HSE06 gives tetragonal Yb<sub>4</sub>Bi<sub>2</sub>O in I4/mmm (remark: 4f levels left out) a computed bandgap energy of 1.09 eV.
HSE06 gives monoclinic AlB<sub>2</sub>N<sub>3</sub> in Cm (under 12 GPa) a computed bandgap energy of 3.90 eV.
r²SCAN gives monoclinic MgVPO<sub>6</sub> in Cm a computed bandgap energy of 2.46 eV.
HSE06 predicts that monoclinic Ba<sub>2</sub>Sr<sub>6</sub>Cu<sub>5</sub>Co<sub>3</sub>O<sub>24</sub> in P2 has a computed bandgap energy of 0.00 eV.